Compound & Space group & Method & Volume of the unit cell (Z = 2) [Å³] \\
\hline
Hg2MgTe3 & I4/mmm & r²SCAN+D3(BJ) & 327.3 \\